DFT results

## trigonal RbNiInCl6 [P312], (11-20) facet, d_slab = 12.7 Å
HSE06 hybrid DFT results
γ_surf: 0.17 J m⁻²

## TlBF4 [Pnma], (001) surface, ending in F over F and Tl
r2SCAN meta-GGA results
γ_surf: 0.12 J m⁻²

## orthorhombic Pd4InSi [Pnma], (114) facet
r2SCAN meta-GGA results
γ_surf: 1.31 J m⁻²

## CeRh2B2C [I4/mmm], (101) surface
r2SCAN meta-GGA results
γ_surf: 2.04 J m⁻²

## cubic Ba2MgSeO6 [Fm-3m], (110) facet, d_slab = 8.4 Å
SOGGA results
remark: doubtful: it includes the strain energy of another functional's geometry
γ_surf: 1.17 J m⁻²

## cubic VMn2Co [Fm-3m], (110) facet, d_slab = 8.0 Å
MS-PBEl results
remark: doubtful: it includes the strain energy of another functional's geometry
γ_surf: 2.23 J m⁻²

## Nb2VC2 [R3m], (01-18) surface
r2SCAN meta-GGA results
γ_surf: 2.27 J m⁻²

## monoclinic Zn3Ta2O8 [C2/c], (111) facet
r2SCAN meta-GGA results
γ_surf: 0.90 J m⁻²

## Ta4Ru5Zn [P4/mmm], (110) surface, 8.9 Å film
r²SCAN+SOC results
remark: doubtful: it includes the strain energy of another functional's geometry
γ_surf: 2.23 J m⁻²

## chalcopyrite BeSiAs2 [I-42d], (100) facet
r2SCAN meta-GGA results
γ_surf: 1.11 J m⁻²

## orthorhombic C3H6KO7P [P212121], (100) facet, KHO (out of KHO2) termination above HO, HO (out of HC2O), a half layer of O, P, 2 C (out of HC2O), O, H, O (out of KHO2) and H2C
r²SCAN+rVV10 results
γ_surf: 0.39 J m⁻²

## tetragonal ZnSb2 [P43212], (102) facet
r²SCAN+rVV10 results
γ_surf: 0.65 J m⁻²

## Ta4BeB3 [Amm2], (013) surface
r2SCAN meta-GGA results
γ_surf: 3.71 J m⁻²

## β-TiCu4, (001) facet, d_slab = 19.2 Å
r²SCAN+rVV10 results
γ_surf: 2.34 J m⁻²

## orthorhombic NbNiGe [Pnma], (001) facet, Ni termination above Ge
r2SCAN meta-GGA results
γ_surf: 2.37 J m⁻²

## BaAu2As4 [Fddd], (012) surface
r²SCAN+rVV10 results
γ_surf: 0.70 J m⁻²

## hexagonal Pt2Zn4AlSi [P-6m2], (11-20) facet, d_slab = 8.4 Å
r2SCAN meta-GGA results
γ_surf: 1.29 J m⁻²

## tetragonal AgCd2AlO4 [I-42m], (101) facet, a half layer of Ag termination above O
r2SCAN meta-GGA results
γ_surf: 0.98 J m⁻²

## monoclinic Ga3Al2As5 [C2], (42-3) facet
r2SCAN meta-GGA results
γ_surf: 0.78 J m⁻²

## AgBiO2 [Aem2], (111) surface
r²SCAN+rVV10 results
γ_surf: 0.82 J m⁻²

## monoclinic CsSbS2 [P21/c], (100) facet
r2SCAN meta-GGA results
γ_surf: 0.08 J m⁻²

## monoclinic Pb4SSe2Te [C2/m], (001) facet, d_slab = 21.3 Å
PET-MAD-S 1.6 (machine-learned potential) results
γ_surf: 0.41 J m⁻²

## tetragonal ZrMo4 [I4/m], (100) facet, d_slab = 3.6 Å
HSEsol results
remark: doubtful: it includes the strain energy of another functional's geometry
γ_surf: 3.00 J m⁻²

## orthorhombic ZrTi2Ni [Cmcm], (112) facet, spin polarisation off
r2SCAN meta-GGA results
γ_surf: 2.12 J m⁻²